First-principles data

L12 Pt3Pb
functional: SevenNet-l3i5 (machine-learned potential)
conventional cell volume: 70.68 Å³
number of atoms in the cell: 4

MnFeO3(OH) (#12)
functional: r2SCAN+rVV10
conventional cell volume (Z = 4): 235.8 Å³

Mg3Ag4Ga2 (C2/m)
functional: r²SCAN
conventional cell volume: 322.0 Å³
number of formula units Z: 2

L12 AlCu3 (#221)
functional: PET-OMAD-S (machine-learned potential)
conventional cell volume (4 atoms): 47.82 Å³

Eu(OH)2I (#11)
functional: r2SCAN+rVV10
conventional cell volume (12 atoms): 177.8 Å³

Ti3Mn3SnGe2 (P-62m)
functional: r²SCAN
conventional cell volume (Z = 1): 147.7 Å³

Cs2PdAs2 (#63)
functional: r2SCAN+rVV10
conventional cell volume: 663.6 Å³
number of formula units Z: 4

GaB3N4 (#6)
functional: LDA
conventional cell volume (Z = 1): 60.67 Å³

InSnAsSe (#160)
functional: HSE
conventional cell volume (hexagonal axes, 12 atoms): 379.4 Å³
volume per atom: 31.62 Å³

tetragonal SrTiO3 (I4/mcm)
functional: PET-MAD-S 1.6 (machine-learned potential)
conventional cell volume (Z = 4): 238.2 Å³

HeNi4P12 (#204)
functional: r²SCAN
conventional cell volume: 475.7 Å³
number of formula units Z: 2

YCoAl2 (#63)
functional: r²SCAN
conventional cell volume (16 atoms): 282.4 Å³